formula; space group; theory; result
monoclinic Bi2RuFeO6; C2/m; AM05; unit cell volume (20 atoms) 242.7 Å³
monoclinic Sr2MgTeO6; C2/m; DFT (r2SCAN); cell volume (20 atoms) 248.8 Å³
orthorhombic Ta2TiVC4; Pmm2; DFT (r2SCAN); "unit cell volume 86.40 Å³; number of atoms in the cell 8"
rhombohedral MgSn(SO4)3; R3c; r²SCANh; conventional cell volume (hexagonal axes, 102 atoms) 1410 Å³
orthorhombic Y4HfZrP6; Cmmm; HISS+SOC; "cell volume V 499.2 Å³; number of formula units Z 2"
tetragonal ScV3Ru4; P4/mmm; MACE-MPA-0 (machine-learned potential); unit cell volume (Z = 1) 113.8 Å³
trigonal PbGaIO6; P312; r²SCANh; "unit cell volume 124.0 Å³; number of atoms in the cell 9; volume per atom 13.78 Å³"
orthorhombic Y3SbSe2; Immm; DFT (r2SCAN); "volume of the conventional unit cell 311.2 Å³; number of atoms in the cell 12"
SrPd2O4; I41/a; DFT (r2SCAN); unit cell volume (Z = 4) 371.0 Å³
tetragonal Mg2PbZnSe4; I-42m; WC; "volume of the unit cell 452.7 Å³; number of formula units Z 2"
C14 TiMn2; -; DFT (LDA); cell volume (12 atoms) 142.0 Å³
W4S6TeSe; Cm; rVV10; "unit-cell volume 483.1 Å³; number of formula units Z 2; volume per atom 20.13 Å³"